Calculated properties

Mn5C2 [C2/c] was studied in r2SCAN, where its formation energy per atom equals 0.00 eV/atom.

zinc tin phosphide (ZnSnP2) [I-42d] (same cell size and shape as ZnGeP2) was studied in r2SCAN, where its hole effective mass m_h* harmonically averaged over directions equals 0.211 m0.

Within r2SCAN, KBe2Zn2P3 [R-3m] is found to have a theoretical band gap of 0.83 eV.

wurtzite AlAs [P63mc] was studied in r2SCAN+rVV10, where its ρ equals 3.72 g cm⁻³, its decomposition energy (negative if stable) equals 6 meV/atom and its cohesive energy (E_coh) equals 4.00 eV/atom. Measurements on AlAs (F-43m) find a cohesive energy of 178 kcal/mol (four-coordinate structure). Measurements on AlAs (phase not stated) find a density of 3760 kg/m³ (4 K).